{"compound": "CaScS2F", "space_group": "P4/nmm", "method": "DFT (r2SCAN)", "isochoric molar heat capacity at 50 K [J/(mol K)]": 18.5, "isochoric molar heat capacity at 100 K [J/(mol K)]": 59.0, "isochoric molar heat capacity at 200 K [J/(mol K)]": 98.5, "isochoric molar heat capacity at 298 K [J/(mol K)]": 111.5, "isochoric molar heat capacity at 600 K [J/(mol K)]": 121.0, "isochoric molar heat capacity at 1000 K [J/(mol K)]": 123.5}
{"compound": "KW3Cl9", "space_group": "P-31m", "method": "r2SCAN+U", "isochoric molar heat capacity at 50 K [J/(mol K)]": 108, "isochoric molar heat capacity at 100 K [J/(mol K)]": 199, "isochoric molar heat capacity at 200 K [J/(mol K)]": 277, "isochoric molar heat capacity at 298 K [J/(mol K)]": 300, "isochoric molar heat capacity at 600 K [J/(mol K)]": 318, "isochoric molar heat capacity at 1000 K [J/(mol K)]": 322}
{"compound": "VGaMn3Se8", "space_group": "R3m", "method": "DFT (r2SCAN)", "isochoric molar heat capacity at 50 K [J/(mol K)]": 112, "isochoric molar heat capacity at 100 K [J/(mol K)]": 221, "isochoric molar heat capacity at 200 K [J/(mol K)]": 290, "isochoric molar heat capacity at 298 K [J/(mol K)]": 308, "isochoric molar heat capacity at 600 K [J/(mol K)]": 320, "isochoric molar heat capacity at 1000 K [J/(mol K)]": 322}
{"compound": "ZnGeO3", "space_group": "C2/c", "method": "DFT (r2SCAN)", "isochoric molar heat capacity at 50 K [J/(mol K)]": 14.5, "isochoric molar heat capacity at 100 K [J/(mol K)]": 40.0, "isochoric molar heat capacity at 200 K [J/(mol K)]": 74.0, "isochoric molar heat capacity at 298 K [J/(mol K)]": 93.0, "isochoric molar heat capacity at 600 K [J/(mol K)]": 114.0, "isochoric molar heat capacity at 1000 K [J/(mol K)]": 120.5}
{"compound": "Ir2HgS4", "space_group": "Fd-3m", "method": "DFT (r2SCAN)", "isochoric molar heat capacity at 50 K [J/(mol K)]": 38.5, "isochoric molar heat capacity at 100 K [J/(mol K)]": 79.1, "isochoric molar heat capacity at 200 K [J/(mol K)]": 133.0, "isochoric molar heat capacity at 298 K [J/(mol K)]": 152.6, "isochoric molar heat capacity at 600 K [J/(mol K)]": 168.7, "isochoric molar heat capacity at 1000 K [J/(mol K)]": 172.2}
{"compound": "fcc Ca", "method": "DFT (r2SCAN)", "isochoric molar heat capacity at 50 K [J/(mol K)]": 11.3, "isochoric molar heat capacity at 100 K [J/(mol K)]": 19.8, "isochoric molar heat capacity at 200 K [J/(mol K)]": 23.5, "isochoric molar heat capacity at 298 K [J/(mol K)]": 24.3, "isochoric molar heat capacity at 600 K [J/(mol K)]": 24.8, "isochoric molar heat capacity at 1000 K [J/(mol K)]": 24.9, "expt.": "heat capacity = 26 J/(mol K) (298 K)"}
{"compound": "Sb2Se3", "space_group": "P21/c", "method": "r2SCAN+rVV10", "isochoric molar heat capacity at 50 K [J/(mol K)]": 59.0, "isochoric molar heat capacity at 100 K [J/(mol K)]": 95.0, "isochoric molar heat capacity at 200 K [J/(mol K)]": 115.5, "isochoric molar heat capacity at 298 K [J/(mol K)]": 120.5, "isochoric molar heat capacity at 600 K [J/(mol K)]": 123.5, "isochoric molar heat capacity at 1000 K [J/(mol K)]": 124.5, "expt.": "Sb2Se3 (Pnma): heat capacity = 124.9 J/(mol K) (298 K)"}
{"compound": "In2Li2SiS6", "space_group": "Cc", "method": "DFT (r2SCAN)", "isochoric molar heat capacity at 50 K [J/(mol K)]": 63, "isochoric molar heat capacity at 100 K [J/(mol K)]": 131, "isochoric molar heat capacity at 200 K [J/(mol K)]": 210, "isochoric molar heat capacity at 298 K [J/(mol K)]": 240, "isochoric molar heat capacity at 600 K [J/(mol K)]": 265, "isochoric molar heat capacity at 1000 K [J/(mol K)]": 271}